Calculated properties

Calculations on the cesium thallium oxide CsTlO<sub>2</sub> in R-3m (-2.25% biaxial strain in the (0001) plane) with DFT (LDA) yield a ΔE vs. the undeformed cell of 10.99 meV atom⁻¹ and a mean in-plane stress (negative in compression) of -4.694 GPa.
Calculations on intermetallic La<sub>2</sub>Mg<sub>4</sub>PtAg(010) surface in Amm2 (terminated by La<sub>2</sub>Mg<sub>4</sub>PtAg over La<sub>2</sub>Mg<sub>4</sub>PtAg) with DFT-r2SCAN yield a surface energy of 0.98 J/m^2.